We ran LAK on CrTiSi3C5 in P3m1 and found that its formation energy per atom is 0.0 eV/atom.
We ran r2SCAN+D4 on 1T-ZrSe2 in P-3m1, #164 and found that its formation energy per atom is -1.6 eV/atom.